r2SCAN+rVV10 predicts that Ba3Pt4Bi4 in Immm has a second-order elastic constant C11 of 127 GPa, a second-order elastic constant C12 of 42.9 GPa, a second-order elastic constant C13 of 64.4 GPa, a second-order elastic constant C22 of 85.7 GPa, a second-order elastic constant C23 of 48.1 GPa and a second-order elastic constant C33 of 118 GPa.
r2SCAN+U predicts that Nb2CrCa2O8 in P-1 has a second-order elastic constant C24 of -20.6 GPa, a second-order elastic constant C25 of -6.7 GPa, a second-order elastic constant C26 of 17.5 GPa, a second-order elastic constant C34 of -10.9 GPa, a second-order elastic constant C35 of 25.9 GPa and a second-order elastic constant C36 of 10.1 GPa.
r2SCAN+rVV10 predicts that SnHgCu2Se4 in Pmn21 has a second-order elastic constant C44 of 16.6 GPa, a second-order elastic constant C55 of 17.9 GPa and a second-order elastic constant C66 of 19.2 GPa.
r²SCAN predicts that ZnZr6As2 in P-62m has a second-order elastic constant C11 of 221 GPa, a second-order elastic constant C12 of 84.7 GPa, a second-order elastic constant C13 of 83.2 GPa, a second-order elastic constant C33 of 179 GPa and a second-order elastic constant C44 of 82.6 GPa.
r2SCAN+U predicts that Mo2O5 in I-4 has a second-order elastic constant C16 of -18.8 GPa.
r²SCAN predicts that AuY6S5 in C2/m has a second-order elastic constant C44 of 68.7 GPa, a second-order elastic constant C55 of 68.2 GPa, a second-order elastic constant C66 of 50.6 GPa, a second-order elastic constant C15 of -24.8 GPa, a second-order elastic constant C25 of 23.3 GPa and a second-order elastic constant C35 of -1.0 GPa.
r2SCAN+U predicts that CrBaP2O7 in P-1 has a second-order elastic constant C45 of -5.2 GPa, a second-order elastic constant C46 of 3.6 GPa and a second-order elastic constant C56 of 5.6 GPa.
r²SCAN gives ZnPd4Mg in C2/m a second-order elastic constant C46 of 5.8 GPa.
r²SCAN predicts that TiRh2S4 in C2/m has a second-order elastic constant C11 of 188 GPa, a second-order elastic constant C12 of 81.7 GPa, a second-order elastic constant C13 of 49.9 GPa, a second-order elastic constant C22 of 195 GPa, a second-order elastic constant C23 of 61.6 GPa and a second-order elastic constant C33 of 182 GPa.
r2SCAN+rVV10 gives C16H30CrO4P2 in P-1 a second-order elastic constant C24 of -1.3 GPa, a second-order elastic constant C25 of -0.2 GPa, a second-order elastic constant C26 of -0.8 GPa, a second-order elastic constant C34 of -1.3 GPa, a second-order elastic constant C35 of 4.4 GPa and a second-order elastic constant C36 of 4.2 GPa.
r²SCAN gives Ni2Mg3La3 in C2/m a second-order elastic constant C44 of 31.0 GPa, a second-order elastic constant C55 of 14.3 GPa, a second-order elastic constant C66 of 25.4 GPa, a second-order elastic constant C15 of 4.7 GPa, a second-order elastic constant C25 of -2.6 GPa and a second-order elastic constant C35 of -4.1 GPa.
r²SCAN gives Sc4NiIr2Zn in R-3m a second-order elastic constant C11 of 214 GPa, a second-order elastic constant C12 of 104 GPa, a second-order elastic constant C13 of 92.1 GPa, a second-order elastic constant C33 of 224 GPa, a second-order elastic constant C44 of 47.9 GPa and a second-order elastic constant C14 of -13.4 GPa.
r²SCAN gives IrRh2V in Ama2 a second-order elastic constant C44 of 178 GPa, a second-order elastic constant C55 of 131 GPa and a second-order elastic constant C66 of 126 GPa.
r²SCAN gives Co4ScBaP4 in P4/mmm a second-order elastic constant C11 of 224 GPa, a second-order elastic constant C12 of 32.6 GPa, a second-order elastic constant C13 of 77.7 GPa, a second-order elastic constant C33 of 170 GPa, a second-order elastic constant C44 of 72.0 GPa and a second-order elastic constant C66 of 75.9 GPa.
r²SCAN gives Mg2Pd5Au5 in C2/m a second-order elastic constant C11 of 192 GPa, a second-order elastic constant C12 of 125 GPa, a second-order elastic constant C13 of 128 GPa, a second-order elastic constant C22 of 188 GPa, a second-order elastic constant C23 of 131 GPa and a second-order elastic constant C33 of 187 GPa.
r²SCAN gives NiCaSr2Ba in P4/mmm a second-order elastic constant C11 of 31.6 GPa, a second-order elastic constant C12 of 10.6 GPa, a second-order elastic constant C13 of 13.8 GPa, a second-order elastic constant C33 of 28.9 GPa, a second-order elastic constant C44 of 12.6 GPa and a second-order elastic constant C66 of 10.9 GPa.
r²SCAN predicts that Pd3Bi2Sb in Cmcm has a second-order elastic constant C11 of 125 GPa, a second-order elastic constant C12 of 102 GPa, a second-order elastic constant C13 of 83.3 GPa, a second-order elastic constant C22 of 135 GPa, a second-order elastic constant C23 of 82.7 GPa and a second-order elastic constant C33 of 147 GPa.
r2SCAN+rVV10 gives C12H18BBrN3P in P-1 a second-order elastic constant C44 of 7.5 GPa, a second-order elastic constant C55 of 3.7 GPa, a second-order elastic constant C66 of 3.5 GPa, a second-order elastic constant C14 of -0.1 GPa, a second-order elastic constant C15 of -1.3 GPa and a second-order elastic constant C16 of 0.5 GPa.
r²SCAN gives Sn2Be2AsP3 in C2 a second-order elastic constant C46 of -1.2 GPa.
r²SCAN predicts that Bi7O5F11 in C2 has a second-order elastic constant C46 of 0.4 GPa.
r2SCAN+rVV10 gives C6H8N10 in P21/c a second-order elastic constant C11 of 39.1 GPa, a second-order elastic constant C12 of 35.5 GPa, a second-order elastic constant C13 of 18.0 GPa, a second-order elastic constant C22 of 60.8 GPa, a second-order elastic constant C23 of 18.0 GPa and a second-order elastic constant C33 of 17.5 GPa.
r²SCAN predicts that ThP7 in P212121 has a second-order elastic constant C44 of 43.6 GPa, a second-order elastic constant C55 of 33.5 GPa and a second-order elastic constant C66 of 41.4 GPa.
r²SCAN gives CuLaAsO in P4/nmm a second-order elastic constant C11 of 175 GPa, a second-order elastic constant C12 of 51.4 GPa, a second-order elastic constant C13 of 62.0 GPa, a second-order elastic constant C33 of 89.4 GPa, a second-order elastic constant C44 of 41.4 GPa and a second-order elastic constant C66 of 49.7 GPa.
r2SCAN+rVV10 gives HgAg2GeTe3Se in Cm a second-order elastic constant C44 of 16.6 GPa, a second-order elastic constant C55 of 20.5 GPa, a second-order elastic constant C66 of 8.3 GPa, a second-order elastic constant C15 of -0.5 GPa, a second-order elastic constant C25 of 2.7 GPa and a second-order elastic constant C35 of 0.8 GPa.